Calculations on NaNi2NpO6 in R3 with HSE yield a maximum absolute site-projected moment within Ni spheres of 1.69 Bohr magnetons.
Calculations on KCu2HfBr8 in P-1, #2 with HSE yield a maximum absolute site-projected moment within Cu spheres of 0.31 Bohr magnetons.
With HSE, we obtain for NiGaO3 in P-1, #2 a maximum absolute site-projected moment within Ni spheres of 0.91 Bohr magnetons and a maximum absolute site-projected moment within O spheres of 0.10 Bohr magnetons.
With HSE, we obtain for Gd3Fe4AmO12 in Pm, #6 a maximum absolute site-projected moment within Gd spheres of 6.87 Bohr magnetons, a maximum absolute site-projected moment within Am spheres of 5.38 Bohr magnetons and a maximum absolute site-projected moment within Fe spheres of 3.98 Bohr magnetons.
Calculations on Cu2FeO2(BO3) in P21/c, #14 with HSE yield a maximum absolute site-projected moment within Fe spheres of 4.05 Bohr magnetons, a maximum absolute site-projected moment within Cu spheres of 0.75 Bohr magnetons and a maximum absolute site-projected moment within O spheres of 0.12 Bohr magnetons.
Calculations on CsCu2MoBr8 in C2/m with HSE yield a maximum absolute site-projected moment within Mo spheres of 2.14 Bohr magnetons and a maximum absolute site-projected moment within Cu spheres of 0.56 Bohr magnetons.
With HSE, we obtain for SrCoTeO5 in C2/c, #15 a maximum absolute site-projected moment within Co spheres of 2.50 Bohr magnetons.
Calculations on AgNi2CoF8 in Cmmm, #65 with HSE yield a maximum absolute site-projected moment within Co spheres of 2.70 Bohr magnetons, a maximum absolute site-projected moment within Ni spheres of 1.74 Bohr magnetons and a maximum absolute site-projected moment within Ag spheres of 0.58 Bohr magnetons.
Calculations on CuCoCrF6 in P-31c, #163 with HSE yield a maximum absolute site-projected moment within Co spheres of 2.66 Bohr magnetons and a maximum absolute site-projected moment within Cr spheres of 2.47 Bohr magnetons.
Calculations on MgNiTiO(PO4)2 in Pnma, #62 with HSE yield a maximum absolute site-projected moment within Ni spheres of 1.73 Bohr magnetons.
With HSE, we obtain for Sr8MnFe7O24 in Pm-3m, #221 a maximum absolute site-projected moment within Fe spheres of 3.63 Bohr magnetons and a maximum absolute site-projected moment within Mn spheres of 2.87 Bohr magnetons.
Calculations on MgV4O10 in Amm2, #38 with HSE yield a maximum absolute site-projected moment within V spheres of 0.70 Bohr magnetons.
With HSE, we obtain for Tl2NiAs2O6 in P-1, #2 a maximum absolute site-projected moment within Ni spheres of 1.68 Bohr magnetons.
With HSE, we obtain for C14H28N4O18S2V2 in P-1 a maximum absolute site-projected moment within V spheres of 0.71 Bohr magnetons and a maximum absolute site-projected moment within O spheres of 0.12 Bohr magnetons.
With HSE, we obtain for TlAgCu2F8 in I422, #97 a maximum absolute site-projected moment within Cu spheres of 0.81 Bohr magnetons.
With HSE, we obtain for BiFeSc2O6 in R3, #146 a maximum absolute site-projected moment within Fe spheres of 4.05 Bohr magnetons and a maximum absolute site-projected moment within O spheres of 0.10 Bohr magnetons.
Calculations on NiV9O15 in P-1, #2 with HSE yield a maximum absolute site-projected moment within Ni spheres of 1.66 Bohr magnetons and a maximum absolute site-projected moment within V spheres of 1.52 Bohr magnetons.
With HSE, we obtain for Fe3O2F4 in Pm, #6 a maximum absolute site-projected moment within Fe spheres of 3.95 Bohr magnetons and a maximum absolute site-projected moment within O spheres of 0.27 Bohr magnetons.
Calculations on CaYV2O6 in Pc, #7 with HSE yield a maximum absolute site-projected moment within V spheres of 1.46 Bohr magnetons.
Calculations on NaMoH2F8 in Cccm, #66 with HSE yield a maximum absolute site-projected moment within Mo spheres of 0.52 Bohr magnetons.
With HSE, we obtain for RbGaUCl6 in P-31c a maximum absolute site-projected moment within U spheres of 1.88 Bohr magnetons.
With HSE, we obtain for CsMgCo2Br8 in P-1, #2 a maximum absolute site-projected moment within Co spheres of 2.68 Bohr magnetons and a maximum absolute site-projected moment within Br spheres of 0.22 Bohr magnetons.
With HSE, we obtain for Ba2CmMoO6 in P-1, #2 a magnitude of the largest Cm magnetic moment within an atomic sphere of 6.33 Bohr magnetons and a maximum absolute site-projected moment within Mo spheres of 0.50 Bohr magnetons.
Calculations on K2CoSiO4 in Pca21, #29 with HSE yield a maximum absolute site-projected moment within Co spheres of 2.51 Bohr magnetons.